tetragonal Zr4RhBi2 (space group #140)
functional: r²SCAN
unit cell volume: 670.3 Å³
number of formula units Z: 4

monoclinic CeCm5N6 (space group #12)
functional: r²SCAN
unit cell volume: 382.6 Å³
number of atoms in the cell: 24
volume per atom: 15.94 Å³